Calculated properties

compound & space group & case & theory & result \\
\hline
tetragonal AlZr₂Sc & #139 & - & PBEsol & lowest optical phonon frequency at Γ (imaginary shown as negative) 94.21 cm⁻¹; phonon resistivity ρph perpendicular to c at T = 300 K 31.06 uOhm cm; phonon-limited resistivity along the c axis at 300 K 50.88 uOhm cm; λep 0.752; mean free path of electrons at 300 K 3.677 nm \\
cubic PdFe₄Hf & #216 & - & r2SCAN & lowest optical phonon frequency at Γ (imaginary shown as negative) 120.7 cm⁻¹ \\
trigonal Bi₂FeBa₃O₉ & #164 & +4.5% shear strain between [11-20] and [1-100] & PBEsol & lowest optical phonon frequency at Γ (imaginary shown as negative) 32.77 cm⁻¹ \\
orthorhombic indium(II) sulfide & #58 & - & PBEsol & lowest optical phonon frequency at Γ (imaginary shown as negative) 40.76 cm⁻¹; ⟨ε∞⟩ 10.51; directionally averaged long-wavelength refractive index 3.242 \\
monoclinic Sc₄PAsBi₂ & #10 & +3.6% shear strain between [010] and [001] & SevenNet-0 (machine-learned potential) & lowest optical phonon frequency at Γ (imaginary shown as negative) 37.77 cm⁻¹ \\
B8 aluminum monophosphide & - & at 2 GPa & HSE06 & lowest optical phonon frequency at Γ (imaginary shown as negative) 193.1 cm⁻¹ \\
hexagonal Bi₂CuAgBa₂ & #187 & - & PBEsol & lowest optical phonon frequency at Γ (imaginary shown as negative) 37.02 cm⁻¹ \\
Sn3Si3C8 & R3m & - & MACE-MPA-0 (machine-learned potential) & lowest optical phonon frequency at Γ (imaginary shown as negative) 52.99 cm⁻¹ \\